Crystal, Space group, System, Method, Remark, Result
(01-15)-oriented Zr5Sn2C3 surface, R-3m, -, r²SCAN, -, surface energy 1.83 J/m²
Sb2MoO6, Aea2, -, PBEsol, -, formation energy -1.65 eV per atom
ScRuP, P-62m, -, r²SCAN, -, volume 14.9 Å³ per atom
NiIrSe4, C2/m, -, r2SCAN+rVV10, "metallic, and in good metals electrons carry most of the heat", bulk over shear modulus 2.08; longitudinal sound speed 3.64 km/s; transverse sound speed 1.97 km/s; mean sound speed 2.20 km/s; Debye temperature 245 K; minimum lattice thermal conductivity 0.59 W/(m K)
Ba2Sn, Pnma, -, r²SCAN, -, bulk modulus 22 GPa
(001)-oriented Sc3Ni4Si4 surface, Immm, "outermost layer Sc, subsurface 2 Ni", r²SCAN, -, work function 3.22 eV
LaCu2Al5, Immm, -, r²SCAN, -, field gradient Vzz (La) 9.04 ×10²¹ V/m²; field gradient's asymmetry (La) 0.23; quadrupole coupling size (La) 45.0 MHz; highest NQR line (La) 9.59 MHz; field gradient Vzz (Cu) 0.94 ×10²¹ V/m²; field gradient's asymmetry (Cu) 0.68
Sr4BiPI2, P2/m, -, r²SCAN, -, r2SCAN gap without the coupling 1.16 eV
cubic Ar(110)/trigonal BaSb2O6(10-11) stack, -, -, r2SCAN+rVV10, -, work of separation 0.0942 J/m²; shortest distance across 3.38 Å; interface dipole -0.205 eV
Ba2Y2Zn8O13, Cm, -, r²SCAN, -, density 5.53 g/cm³
SrCrVO5, C2/c, at 600 K, r2SCAN+U, -, frequency below which heat is carried (50%) 73 cm-1; frequency below which heat is carried (90%) 348 cm-1
Sc11Pd4In9, Cmmm, -, r²SCAN, -, "electrons per atom (filled shells, In 5p) 2.5; band centre from the Fermi level (filled shells, In 5p) -2.57 eV"
ordered Ga0.5Al0.5N, P3m1, electron carriers, HSE06+SOC, -, Seebeck coefficient at 900 K (doping 1e+18 per cm³) -462 μV/K; Seebeck coefficient at 900 K (doping 1e+19 per cm³) -268 μV/K; Seebeck coefficient at 900 K (doping 1e+20 per cm³) -104 μV/K
Ca4Au5Si3, Cm, -, r²SCAN, -, lattice constant a 10.53 Å; lattice constant b 4.452 Å; lattice constant c 10.58 Å
LuNiF6, R-3, -, PBEsol, without LO-TO splitting, highest zone-center phonon frequency 586 cm⁻¹
Ag2PdAuI6, P-1, -, r2SCAN+rVV10, -, "sizes of spin moments (with spin-orbit coupling, Au) 0.18 μB"